Computed values

Crystal	Symmetry	Case	Functional	Result
Ag<sub>2</sub>InRhF<sub>8</sub>	P-1, no. 2	-	the Bethe-Salpeter equation (on r2SCAN's bands)	S<sub>1</sub> exciton binding energy (BSE) 2.437 eV; energy difference ΔE between the lowest bright exciton and the lowest singlet state 1904 meV; first bright exciton's total oscillator strength 0.07 per nm³; f<sub>osc</sub> (first bright exciton, optimal polarization) 0.2 per nm³; singlet–triplet energy gap ΔE<sub>ST</sub> 590.8 meV
Rb3TlCl4	P4/mmm	-	hybrid DFT (HSE06)	calculated VBM–CBM gap 4.7 eV
Hf<sub>6</sub>Ni<sub>7</sub>Be<sub>16</sub>	Fm-3m, no. 225	-	DFT (r2SCAN)	total magnetic moment per atom 0.0 μ_B/atom
LuIn3	Pm-3m	-	DFT (r2SCAN)	width of the photon-energy interval showing hyperbolic behaviour 0.00 eV; chroma √(a*² + b*²) 3; CIE L* 89; redness (a*) -1; b* value 3; lowest plasma energy ħω_p over all polarisations 6.69 eV
AlBPSb	P3m1	at 3 GPa	DFT (PBEsol)	volume 19 Å3/atom
tellurium(II) iodide	C2/m, no. 12	-	r2SCAN+rVV10	E<sub>f</sub> 0.0 eV/atom
ZnAlAsSe	R3m, no. 160	-	hybrid DFT (HSE06)	calculated smallest direct gap 2.36 eV; density 4.44 g/cm^3
ZrHg<sub>3</sub>SiTe	P4/nmm, no. 129	-	DFT (r2SCAN)	volume 25 Å3/atom
TaNbNF<sub>7</sub>	Ima2, no. 46	-	r2SCAN+rVV10	E<sub>f</sub> -3.0 eV/atom
La<sub>2</sub>AlSi<sub>3</sub>	Imm2, no. 44	-	DFT (r2SCAN)	minimum over directions of the r2SCAN phonon-limited resistivity ρ at 300 K 16.24 μΩ·cm; resistivity ratio of the least conductive to the most conductive direction at the r2SCAN level 1.76; ρ<sub>ph</sub>(77 K) from Ziman's formula with r2SCAN 2.89 μΩ·cm; temperature coefficient of the phonon-limited resistivity at 300 K 0.38 % per K; Drude mean free time of electrons at 300 K from the r2SCAN functional 14.2 fs; intraband plasma energy at the r2SCAN level 3.92 eV
LaAcCl6	P-3	-	r2SCAN+rVV10	volume 27 Å3/atom
CdI2-type FeBr2	P-3m1	sheet, 2 layers	rVV10	cleavage energy E<sub>cl</sub> 0.3 J/m^2